{"compound": "Sr2TiO3F2", "space_group": "P4/nmm", "method": "r2SCAN", "S_vib(50 K) [J/(mol K)]": 13.6, "S_vib(100 K) [J/(mol K)]": 52.0, "S_vib(200 K) [J/(mol K)]": 128.8, "S_vib(298 K) [J/(mol K)]": 189.6, "S_vib(600 K) [J/(mol K)]": 315.2, "S_vib(1000 K) [J/(mol K)]": 413.6}
{"compound": "rhombohedral MgZrO₃ (magnesium zirconium trioxide)", "space_group": "R-3, No. 148", "method": "first-order quasi-harmonic phonons in HSE06 (with r2SCAN's k-mesh correction)", "coefficient of linear thermal expansion α_L at 300 K, averaged over directions (HSE06 hybrid functional) [ppm/K]": 8.7, "HSE06 mean CLTE, 300 K to 1000 K [ppm/K]": 10.3, "Grüneisen γ (300 K, HSE06)": 1.42, "thermal pressure coefficient γ_V at 300 K calculated with HSE06 [MPa/K]": 3.88, "HSE06-calculated bulk modulus in the Reuss approximation at T = 300 K [GPa]": 146.6, "specific heat at constant pressure at 300 K calculated with HSE06 [J/(mol K)]": 96.5}
{"compound": "tetragonal La₄Ni₃O₈ (La-438)", "space_group": "I4/mmm, No. 139", "method": "r2SCAN+U", "constant-volume heat capacity (Cv, 50 K) [J/(mol K)]": 63, "constant-volume heat capacity (Cv, 100 K) [J/(mol K)]": 160, "constant-volume heat capacity (Cv, 200 K) [J/(mol K)]": 273, "constant-volume heat capacity (Cv, 298 K) [J/(mol K)]": 320, "constant-volume heat capacity (Cv, 600 K) [J/(mol K)]": 358, "constant-volume heat capacity (Cv, 1000 K) [J/(mol K)]": 369}
{"compound": "Au2AlSn", "space_group": "R-3m", "method": "r2SCAN", "distance to the convex hull [meV atom⁻¹]": 106, "cohesive energy (E_coh) [eV atom⁻¹]": 3.59, "electronic DOS g(E_F) [per eV per atom]": 0.32, "Sommerfeld parameter γ from the bare DOS at E_F [mJ/(mol K²)]": 3.08, "crystallographic density D_x [g/cm3]": 11.44, "formation energy with SOC [eV atom⁻¹]": -0.164}
{"compound": "cubic Ba₂RhHfO₆", "space_group": "Fm-3m, No. 225", "method": "r2SCAN", "distance to the convex hull [meV atom⁻¹]": 12, "cohesive energy (E_coh) [eV atom⁻¹]": 6.04, "electronic DOS g(E_F) [per eV per atom]": 0.41, "Sommerfeld parameter γ from the bare DOS at E_F [mJ/(mol K²)]": 9.6, "crystallographic density D_x [g/cm3]": 7.97, "formation energy with SOC [eV atom⁻¹]": -2.749}
{"compound": "YRuAl5", "space_group": "P4/mmm", "method": "r2SCAN", "distance to the convex hull [meV atom⁻¹]": 52, "cohesive energy (E_coh) [eV atom⁻¹]": 4.61, "electronic DOS g(E_F) [per eV per atom]": 0.32, "Sommerfeld parameter γ from the bare DOS at E_F [mJ/(mol K²)]": 5.25, "crystallographic density D_x [g/cm3]": 4.26}
{"compound": "tetragonal TaRhIr₂", "space_group": "P4/mmm, No. 123", "method": "PET-OMAD-S (machine-learned potential)", "lowest Γ-point phonon frequency excluding acoustic modes (imaginary reported as negative) [cm-1]": 130.9, "average linear CTE at 300 K [ppm/K]": 6.481, "mode-averaged Grüneisen parameter at T = 300 K": 2.120, "isobaric heat capacity at 300 K [J/(mol K)]": 96.36, "entropy at 298.15 K [J/(mol K)]": 135.24}
{"compound": "tetragonal NdRuAsO", "space_group": "P4/nmm, No. 129", "method": "r2SCAN", "distance to the convex hull [meV atom⁻¹]": 0.0, "electronic DOS g(E_F) [per eV per atom]": 0.22, "Sommerfeld parameter γ from the bare DOS at E_F [mJ/(mol K²)]": 2.08, "crystallographic density D_x [g/cm3]": 7.96}